Calculated properties

| compound | symmetry | theory | result |
|---|---|---|---|
| monoclinic TiZrO4 | #12 | MACE-MPA-0+D3(BJ) (machine-learned potential) | unit cell volume (24 atoms) 320.4 Å³ |
| tetragonal TaZr2HfO8 | #121 | PBEsol | unit cell volume (24 atoms) 261.7 Å³ |
| tetragonal W3Ta5 | #123 | r2SCAN | unit cell volume 136.9 Å³; number of atoms in the cell 8 |
| monoclinic ZnAg2SiS2Te2 | #5 | r2SCAN | unit cell volume 397.1 Å³; number of atoms in the cell 16 |
| monoclinic SnGeSi2O8 | #12 | LDA | unit cell volume (24 atoms) 216.8 Å³ |
| trigonal CrIn28Mg3N32 | #156 | r2SCANh | unit cell volume (Z = 1) 961.9 Å³; volume per atom 15.03 Å³ |
| tetragonal YAgCs2Br6 | #123 | PBEsol | unit cell volume (10 atoms) 353.4 Å³ |
| tetragonal KLiSTe4 | #82 | SCAN | unit cell volume (Z = 2) 506.2 Å³ |
| tetragonal Cu5Ti3 | #123 | r2SCAN | unit cell volume (8 atoms) 108.1 Å³ |
| orthorhombic GeSn3O8 | #47 | PET-OMAD-S (machine-learned potential) | unit cell volume 138.2 Å³; number of atoms in the cell 12 |
| cubic USi3 | #221 | r2SCAN | unit cell volume 64.34 Å³; number of formula units Z 1; volume per atom 16.09 Å³ |
| orthorhombic AlHfBa | #62 | r2SCAN | unit cell volume (12 atoms) 362.4 Å³; volume per atom 30.20 Å³ |